Ba2SrO3 (space group Immm) by HISS => band gap calculated with HISS 4.16 eV, calculated E_g^dir − E_g (HISS) 0.00 eV
Cu2CdSiSe4 (space group I-42m) by HISS => band gap calculated with HISS 1.97 eV, calculated E_g^dir − E_g (HISS) 0.00 eV